C38H18O12S2 in P-1, No. 2 by r2SCAN+rVV10 → hole effective mass at 4° from the a axis 7.6 m0, effective hole mass along a direction tilted 15° from the normal to the a–b plane 20 m0, effective mass of holes normal to the (010) plane 48 m0
Na2RbPS4 in P-421c, No. 114 by r2SCAN+rVV10 → valence-band hole effective mass within the ab plane 3.0 m0, hole effective mass along the c axis 2.3 m0
MnGe2F6 in C2/c, No. 15 by r2SCAN+U+rVV10 → effective mass of holes at 6° to the bc-plane normal 1.4 m0, mh at 6° to [001] 3.4 m0, hole eff. mass (b direction) 4.6 m0
Cs3As2Cl9 in P-3m1, No. 164 by r2SCAN+rVV10 → valence-band hole effective mass within the ab plane 1.9 m0, hole effective mass along the c axis 0.63 m0